| compound | space group | theory | lowest optical phonon at the zone centre (negative if imaginary) [cm⁻¹] | mean electronic relative permittivity | long-wavelength refractive index (mean over directions) |
|---|---|---|---|---|---|
| rhombohedral TlPF6 | R-3 | GGA-PBEsol | 30.95 | 2.283 | 1.511 |